Calculated properties

formula; space group; theory; remark; result
Ge5S4Te; I-4m2, #119; HSE06; doubtful: it relaxed to a cell whose proportions differ from the given one's by over 8%; "cell volume V 462.2 Å³; number of atoms in the cell 20"
Zr3SiSe; Cmcm, #63; HSE06; -; "volume of the unit cell (20 atoms) 410.0 Å³; volume per atom 20.50 Å³"
MoRh3; Pm-3m, #221; r2SCAN; -; "volume of the conventional unit cell 56.16 Å³; number of formula units Z 1"
Rb4SnPbAs4; I222; PBEsol; -; "volume of the conventional unit cell (Z = 2) 732.5 Å³; volume per atom 36.63 Å³"
In2GaAlN4; Pm; GFN1-xTB (tight binding); -; "unit-cell volume 117.6 Å³; number of formula units Z 1"
RbBiHg2Br8; P-1; r²SCAN+rVV10; -; conventional cell volume (Z = 1) 415.3 Å³
BeAs2; P2_1/c, #14; HSE06; -; "cell volume V (Z = 8) 460.9 Å³; volume per atom 19.21 Å³"
marcasite cobalt disulphide; -; r2SCAN; -; volume of the unit cell (6 atoms) 86.34 Å³